When Na$_3$TlAg$_2$O$_6$ (C2/m) is calculated with r²SCAN+rVV10, the crystal density is 6.32 g/cm3, the decomposition energy (negative if stable) is 53 meV per atom and the cohesive energy E$_c$ is 3.37 eV/atom.